Q: What does r²SCAN give for Sc3Rh4As4 (space group Immm)?
A: The elastic shear modulus is 68.9 GPa, the Young's modulus is 180 GPa, the lateral contraction ratio ν is 0.31, the mass per unit volume is 7.77 g cm⁻³, the bulk modulus (K) is 158 GPa and the universal anisotropy index A^U is 0.17.

Q: What does r²SCAN give for Pd3AuZn4 (space group No. 123)?
A: The elastic shear modulus is 40.6 GPa, the Young's modulus is 112 GPa, the lateral contraction ratio ν is 0.38, the mass per unit volume is 11.2 g cm⁻³, the bulk modulus (K) is 152 GPa and the universal anisotropy index A^U is 2.6.